First-principles data

1. CdInPS [R3m], temperature: 300: PBEsol lattice thermal conductivity in its best direction at 300 K by the Boltzmann equation in PBEsol 18.65 W/(m K), mean lattice thermal conductivity with one isotope of each element at 300 K by the Boltzmann equation in PBEsol 18.76 W/(m K), share of the heat-carrying phonons' scattering that is by four-phonon collisions at 300 K by the Boltzmann equation in PBEsol 26.0 %, free path beyond which half of the heat is carried at 300 K by the Boltzmann equation in PBEsol 251.9 nm, lattice thermal conductivity along a at 300 K by the Boltzmann equation in PBEsol 18.65 W/(m K), lattice thermal conductivity along b at 300 K by the Boltzmann equation in PBEsol 18.65 W/(m K)